Computed values

At the DFT-r2SCAN level, Au-site Hg (Hg_Au) in Au1 Mg5 Zn2 [I4/mcm, No. 140] (25% Hg) (remark: doubtful: the k-mesh, or the interpolation on it, may be too coarse) shows a lattice constant a of 6.969 Å and a lattice constant c of 12.70 Å.
At the r²SCAN+U shifted to the HSE06 gap level, Ca2 Cr1 O6 Ta1 [C2/m, No. 12] shows an onset of direct absorption at 1 per μm of 4.78 eV, a calculated onset above band gap of 0.68 eV, an onset of direct absorption at 10 per μm of 5.19 eV, a direct absorption at 589 nm of 0.00 per μm and an efficiency of an ideal solar cell 0.5 μm thick by direct absorption of 0.0 %.
According to DFT-r2SCAN, a statistically disordered mixed crystal of (CuxAu1−x)2O (x = 0.625) [Pn-3m, No. 224] has a volume of 14 Å³ per atom.
According to r²SCAN+rVV10, Cl4 Y1 [C2/m, No. 12] has a mean on site force constant (Y) of 171 N/m and a mean on site force constant (Cl) of 81 N/m.
At the r²SCAN with HSE06 band edges level, Zr on Y's site in YCuSe2 [P2/m] (site 1f at 0 0.5 0.5) shows a zero phonon line (hole capture at charge 0) of 1.45 eV, a relaxation energy (hole capture at charge 0) of 0.18 eV, a mean phonon energy (hole capture at charge 0) of 21 meV, a lower bound on the Huang Rhys factor (hole capture at charge 0) of 8.4, a classical barrier to nonradiative capture (hole capture at charge 0) of 2.31 eV and an emission peak if radiative (hole capture at charge 0) of 1.28 eV.
According to r²SCAN+U+rVV10, CoFeCl4 [P-42c] has a net moment of 0.2 μB per atom.
At the r²SCAN+rVV10 level, Cl5 Cu1 Rb3 [Ibam, No. 72] shows an energy above hull of 23 meV/atom, a cohesive energy of 3.26 eV/atom and a density of 3.12 g/cm³.
According to DFT-r2SCAN, Ag1 Hf8 Pd3 [P4/mmm, No. 123] has a plasma frequency of 3.86 eV, a rms Fermi velocity of 4.54 ×10⁵ m/s, a resistivity times mean free path of 16.4 ×10⁻¹⁶ Ω m², a lowest plasma frequency of 2.71 eV, a highest plasma frequency of 4.33 eV and a resistivity times mean free path along best axis of 12.9 ×10⁻¹⁶ Ω m².